Formula & Functional & Result \\
\hline
cubic GaP & PBEsol & conventional cell volume (Z = 4) 160.6 Å³ \\
alpha-GaF3 & PET-OMAD-S (machine-learned potential) & cell volume V (hexagonal axes, 24 atoms) 284.2 Å³ \\